A (1 1 0) slab of Zr₂Se (zirconium selenide) [No. 58] (Zr-terminated, with Se, Se (out of Zr₂Se₂) and Zr₂Se beneath) was studied in DFT (r2SCAN), where its electron work function equals 3.62 eV.